Simulation summary

## Sr3Ca2LaTe6 [C2/m]
r2SCAN+rVV10 results
avg. Bader charge (Sr): 1.45 e
avg. Bader charge (Ca): 1.47 e
avg. Bader charge (La): 1.62 e
avg. Bader charge (Te): -1.48 e

## LaCrAl₁₁ [C2/m, monoclinic]
DFT (r2SCAN) results
avg. Bader charge (La): 1.29 e
avg. Bader charge (Cr): -0.61 e
avg. Bader charge (Al): -0.06 e

## C20H24CdCl2N8 [P-1]
r2SCAN+rVV10 results
avg. Bader charge (Cd): 1.26 e
avg. Bader charge (C): 0.30 e
avg. Bader charge (N): -1.30 e
avg. Bader charge (H): 0.20 e
avg. Bader charge (Cl): -0.73 e

## CsTlCdSe2 [C2/m]
r2SCAN+rVV10 results
avg. Bader charge (Cs): 0.78 e
avg. Bader charge (Tl): 0.39 e
avg. Bader charge (Cd): 0.76 e
avg. Bader charge (Se): -0.97 e

## NaSrCd₂F₈ [Pmmm, orthorhombic]
DFT (r2SCAN) results
avg. Bader charge (Na): 0.91 e
avg. Bader charge (Sr): 1.71 e
avg. Bader charge (Cd): 1.57 e
avg. Bader charge (F): -0.72 e

## delta-TaON
DFT (r2SCAN) results
avg. Bader charge (Ta): 2.84 e
avg. Bader charge (O): -1.28 e
avg. Bader charge (N): -1.55 e

## Ag₄Zn [R3̄m, rhombohedral]
DFT (r2SCAN) results
avg. Bader charge (Ag): -0.05 e
avg. Bader charge (Zn): 0.22 e

## La₁₂Co₅Ga [C2/m, monoclinic]
DFT (r2SCAN) results
avg. Bader charge (La): 0.74 e
avg. Bader charge (Co): -1.43 e
avg. Bader charge (Ga): -1.75 e

## Mo3S7Cl4 [P21/c]
r2SCAN+rVV10 results
avg. Bader charge (Mo): 1.43 e
avg. Bader charge (S): -0.28 e
avg. Bader charge (Cl): -0.58 e

## K₃InBr₆ [P2₁/c, monoclinic]
r2SCAN+rVV10 results
avg. Bader charge (K): 0.85 e
avg. Bader charge (In): 1.56 e
avg. Bader charge (Br): -0.68 e

## La₂Ga₃Si [Pmm2, orthorhombic]
DFT (r2SCAN) results
avg. Bader charge (La): 1.42 e
avg. Bader charge (Ga): -0.64 e
avg. Bader charge (Si): -0.93 e

## CaCr2Al9 [P6/mmm]
DFT (r2SCAN) results
avg. Bader charge (Ca): 1.22 e
avg. Bader charge (Cr): -1.09 e
avg. Bader charge (Al): 0.11 e

## alpha-BP₃N₆
DFT (r2SCAN) results
avg. Bader charge (B): 2.31 e
avg. Bader charge (P): 3.64 e
avg. Bader charge (N): -2.20 e

## Cs3RbZn2Cl8 [P-3m1]
r2SCAN+rVV10 results
avg. Bader charge (Cs): 0.89 e
avg. Bader charge (Rb): 0.84 e
avg. Bader charge (Zn): 1.17 e
avg. Bader charge (Cl): -0.73 e

## Na₁₅Sn₄ [I4̄3d, cubic]
DFT (r2SCAN) results
avg. Bader charge (Na): 0.72 e
avg. Bader charge (Sn): -2.71 e

## MgTaNi2 [P4/mmm]
DFT (r2SCAN) results
avg. Bader charge (Mg): 1.54 e
avg. Bader charge (Ta): 0.91 e
avg. Bader charge (Ni): -1.23 e

## Ag₃Zn₂Ga₃ [P1̄, triclinic]
DFT (r2SCAN) results
avg. Bader charge (Ag): -0.22 e
avg. Bader charge (Zn): 0.15 e
avg. Bader charge (Ga): 0.12 e

## La2Pt3P [Fmmm]
DFT (r2SCAN) results
avg. Bader charge (La): 1.72 e
avg. Bader charge (Pt): -0.96 e
avg. Bader charge (P): -0.56 e

## LiLa4AuO8 [Cmmm]
DFT (r2SCAN) results
avg. Bader charge (Li): 0.91 e
avg. Bader charge (La): 2.11 e
avg. Bader charge (Au): 0.98 e
avg. Bader charge (O): -1.29 e

## KBe₂PH₂ [Cmcm, orthorhombic]
DFT (r2SCAN) results
avg. Bader charge (K): 0.82 e
avg. Bader charge (Be): 1.63 e
avg. Bader charge (P): -2.33 e
avg. Bader charge (H): -0.87 e

## MgNi₁₀P₃ [Fm3̄m, cubic]
DFT (r2SCAN) results
avg. Bader charge (Mg): 1.61 e
avg. Bader charge (Ni): -0.04 e
avg. Bader charge (P): -0.39 e

## DyCo₃P₂ [Pmmn, orthorhombic]
DFT (r2SCAN) results
avg. Bader charge (Dy): 1.61 e
avg. Bader charge (Co): 0.01 e
avg. Bader charge (P): -0.82 e

## SrMn₂V₂O₈ [I4₁cd, tetragonal]
r2SCAN+U results
avg. Bader charge (Sr): 1.70 e
avg. Bader charge (Mn): 1.61 e
avg. Bader charge (V): 2.26 e
avg. Bader charge (O): -1.18 e

## SrPt₂ZnGa₂ [P3̄m1, trigonal]
DFT (r2SCAN) results
avg. Bader charge (Sr): 1.44 e
avg. Bader charge (Pt): -1.35 e
avg. Bader charge (Zn): 0.49 e
avg. Bader charge (Ga): 0.38 e